Calculated properties

Within r2SCAN meta-GGA, Ru5V4Mg [P4/mmm, #123] is found to have a permittivity at 633 nm (ε1) of 12 and a permittivity at 633 nm (ε2) of 43.
Within r2SCAN meta-GGA, Y4ZnAl12 [Im-3m] is found to have a permittivity at 633 nm (ε1) of -4.6 and a permittivity at 633 nm (ε2) of 36.
Within r2SCAN meta-GGA, GaPtIrTi [I-4m2, #119] is found to have a permittivity at 633 nm (ε1) of 17 and a permittivity at 633 nm (ε2) of 21.
V2TiC3 [C2/m, #12] was studied in r2SCAN meta-GGA, where its permittivity at 633 nm (ε1) equals 11 and its permittivity at 633 nm (ε2) equals 17.
Within r2SCAN meta-GGA, Sc2Ir5AlB2 [P4/mbm] is found to have a permittivity at 633 nm (ε1) of 13 and a permittivity at 633 nm (ε2) of 20.
Zn3RhZr4 [P4/mmm, #123] was studied in r2SCAN meta-GGA, where its permittivity at 633 nm (ε1) equals -1.4 and its permittivity at 633 nm (ε2) equals 24.
Au9AgMg2 [P4/mmm, #123] was studied in r2SCAN meta-GGA, where its permittivity at 633 nm (ε1) equals -13 and its permittivity at 633 nm (ε2) equals 4.5.
Ru3Ir5 [I-4m2] was studied in r2SCAN meta-GGA, where its permittivity at 633 nm (ε1) equals -25 and its permittivity at 633 nm (ε2) equals 43.
Within r2SCAN meta-GGA, ReNbCe2N6 [P21/c, #14] is found to have a permittivity at 633 nm (ε1) of 8.7 and a permittivity at 633 nm (ε2) of 14.
InZr6Sc [P-6m2, #187] was studied in r2SCAN meta-GGA, where its permittivity at 633 nm (ε1) equals -2.9 and its permittivity at 633 nm (ε2) equals 25.
Within r2SCAN+rVV10, Au2Ca3Sb2 [C2/m, #12] is found to have a permittivity at 633 nm (ε1) of 5.9 and a permittivity at 633 nm (ε2) of 10.
GaZn3Pd4Ba2 [P-4m2, #115] was studied in r2SCAN meta-GGA, where its permittivity at 633 nm (ε1) equals -8.7 and its permittivity at 633 nm (ε2) equals 14.